Simulation summary

When AuCl3Fr in I4/mmm is calculated with r²SCAN+rVV10, the average Bader volume of Fr is 41.6 Å³, the average Bader volume of Au is 20.4 Å³ and the average Bader volume of Cl is 28.9 Å³.

We ran r²SCAN+U on F6GeMnTl2 in Fm-3m and found that its E above hull is 139 meV atom⁻¹, its D_calc is 6.63 g/cc and its spin-orbit-corrected formation energy per atom is -2.225 eV/atom.

We ran r²SCAN+rVV10 on C13H15ClO7 in P1 and found that its E above hull is 212 meV atom⁻¹, its crystal binding energy relative to isolated atoms is 4.81 eV/atom and its D_calc is 1.64 g/cc.

When beta-CNb2 in P-31m is calculated with DFT (LDA), the N(E) within ~0.2 eV of EF is 0.452 states/eV per atom.